Calculated properties

Crystal; Symmetry; Theory; Result
CsFe2Cl6; C2; r²SCAN+U+rVV10; energy separation to the next valence band of the same spin 0.00 eV
Cr2CoRu; Pmmm; DFT-r2SCAN; "absolute value of eQV_zz/h at the ruthenium nucleus 31.4 MHz; highest-frequency Ru NQR line 9.22 MHz"
KAmBr3; Cmcm; r²SCAN+rVV10; normalized first moment of the occupied Br 4p projected density of states about the VBM -4.64 eV
In2HfBr6; C2/m; DFT-r2SCAN; "orientationally averaged electronic relative permittivity εr,∞ 4.403; long-wavelength index of refraction (isotropic average) 2.098"